Computed values

* AlBAs2 (P-4m2), +1% (001) biaxial strain, out-of-plane dimension fixed: DFT (PBEsol) computed bandgap 0.60 eV
* HgAg2GeO4 (Fmm2), electron carriers: HSE06 + SOC maximum power factor divided by relaxation time at room temperature 2.1 ×10¹⁰ W/(m K² s), maximum power factor divided by relaxation time at 600 K 6.0 ×10¹⁰ W/(m K² s), maximum power factor divided by relaxation time at 900 K 11 ×10¹⁰ W/(m K² s)
* InTlRb2Cl4 (P2/m): r²SCAN+rVV10 electron effective mass m_e* along the b direction 0.46 m₀, electron effective mass along the c axis 0.46 m₀, effective electron mass along a* 0.64 m₀
* Zr2MgF10 (C2/c): DFT (r2SCAN) NN Mg–F separation 1.93 angstrom, NN Zr–F separation 1.99 angstrom
* LiEuP4O12 (C2/c): DFT (r2SCAN) rate of change of the band gap with pressure 31.3 meV/GPa, computed band gap volume deformation potential -1.75 eV, computed direct-gap volume deformation potential a_V -1.76 eV, volume dependence of the magnetic moment, ∂ln m/∂ln V 0.09, K 56.0 GPa
* Al3Cu2Ni (P-3m1), slab: large: RPBE RPBE ΔE_ads(*O) -0.52 eV
* MnZn2F6 (R3): r²SCAN+U upper bound on the polarization switching barrier 172 meV/atom, polar well depth ΔE per atom (upper bound) 172 meV/atom, ideal polarisation reversal field (upper limit) 98.1 MV/cm, excess energy of the non-polar reference phase over the polar crystal 172 meV/atom
* chalcopyrite CuInSe2 (I-42d): r²SCAN + SOC (remark: The undoped crystal's own electrons and holes change the coefficient by 10 μV/K or more up to 10¹⁹ per cm³ at 300 K, up to 10²⁰ at 600 K and up to 10²⁰ at 900 K, and the second set's often at heavier doping and lower temperature too. Those values, of which some even have their sign reversed, hang on the gap, and on giving electrons and holes the same relaxation time. r2SCAN can close a real gap) ratio of electrical conductivity to relaxation time at room temperature without doping 0.45 ×10¹⁸ per Ω m s, ratio of electrical conductivity to relaxation time at 600 K without doping 1.3 ×10¹⁸ per Ω m s, ratio of electrical conductivity to relaxation time at 900 K without doping 2.7 ×10¹⁸ per Ω m s
* In4PdMg5 (P4/mmm): DFT (r2SCAN) abs. cross section per particle volume (small sphere in water, 400–700 nm) 8.1 μm²/μm³, abs. cross section per particle volume (small sphere in water, 700–1350 nm) 1.6 μm²/μm³
* NiHgK4O4 (I41/amd): r²SCAN+U net spin moment 0.00 μB per atom
* ReAg2CsBr8 (P-1): r²SCAN+rVV10 main component V_zz of the EFG tensor at Re 10.5 ×10²¹ V/m², asymmetry parameter of the electric field gradient at Re 0.32, magnitude of C_Q(Re) 491 MHz, highest Re NQR frequency 145 MHz
* TiN (P-62m): DFT (LDA) (remark: doubtful: it includes the strain energy of another functional's geometry) ΔH_f -1.99 eV per atom; vs experimental value: TiN (NaCl type, Fm-3m): formation enthalpy = -336 kJ/mol (298 K)
* AlCuPd6 (P4/mmm): DFT (r2SCAN) Pd 4d orbital occupancy per atom 9.3, Pd 4d-band center vs. E_F (occupied states) -2.78 eV, Cu 3d orbital occupancy per atom 9.7, Cu 3d-band center vs. E_F (occupied states) -2.22 eV, Al 3p orbital occupancy per atom 2.0, Al 3p-band center vs. E_F (occupied states) -3.90 eV
* TaGdO4 (Cmc21): r²SCAN shifted to the HSE06 gap direct-transition absorption onset at α = 1 × 10⁴ cm⁻¹ 5.38 eV, computed excess of the optical onset over the energy gap 0.28 eV, direct-transition absorption onset at α = 10 × 10⁴ cm⁻¹ 5.74 eV, α at 589 nm (direct transitions only) 0.00 per μm, ideal solar cell efficiency for a 0.5 μm thick absorber with direct absorption only 0.0 %
* IrNaRb2Br6 (P-3m1): r²SCAN+rVV10 rate of change of the band gap with pressure -125 meV/GPa, computed band gap volume deformation potential 1.41 eV, computed direct-gap volume deformation potential a_V 1.33 eV, K 11.3 GPa
* HgCu3Ca2Ba2O8 (P4/mmm): DFT (r2SCAN) electron DOS mass m_de 1.1 m₀, N_C (300 K) 2.9e+19 cm⁻³, energy separation to the next conduction band of the same spin 0.02 eV, hole effective mass 0.47 m₀, density of states effective mass of holes 1.5 m₀, effective density of states in the valence band at room temperature 4.6e+19 cm⁻³
* Al6PdCa (P4/mmm): HISS computed bandgap 0.00 eV
* SnNp2Cs2Se6 (C2/m): r²SCAN+rVV10 electron DOS mass m_de 22 m₀, N_C (300 K) 2.6e+21 cm⁻³, energy separation to the next conduction band of the same spin 0.00 eV, hole effective mass 4.7 m₀, density of states effective mass of holes 6.4 m₀, effective density of states in the valence band at room temperature 4e+20 cm⁻³
* Ga3Pt4PdY2 (P-4m2): DFT (r2SCAN) intensity reflection coefficient at 450 nm 46 %, intensity reflection coefficient at 550 nm 52 %, intensity reflection coefficient at 633 nm 56 %, intensity reflection coefficient at 650 nm 57 %
* Al4PtIrSc2 (Amm2): DFT (r2SCAN) bulk modulus K 123 GPa
* Zn2Ni6C (P4/mmm): DFT (r2SCAN) ΔH_f -0.11 eV per atom
* CoCrP (Pnma), (001) slab, 13.1 Å thick layer: DFT (PBEsol) net spin moment 0.59 μB per atom
* Cu2ThP2 (P-3m1), temperature: 600 K: DFT (r2SCAN) lattice thermal conductivity κ_L of an individual 100 nm crystallite along the a axis 3.2 W m⁻¹ K⁻¹, b-axis lattice thermal conductivity of a single 100 nm grain 3.2 W m⁻¹ K⁻¹, κ_L along c in a single 100 nm grain 1.7 W m⁻¹ K⁻¹
* orthorhombic InAgS2: DFT (r2SCAN) elastic stiffness C11 77.2 GPa, elastic stiffness C12 49.7 GPa, elastic stiffness C13 44.0 GPa, elastic stiffness C22 77.0 GPa, elastic stiffness C23 44.7 GPa, elastic stiffness C33 92.7 GPa